Compound, Method, Separation between the metal and substrate slabs [Å]
Rh(111)–ZrO2(100) (polar orthorhombic hafnia structure) interface, r²SCAN+rVV10, 1.69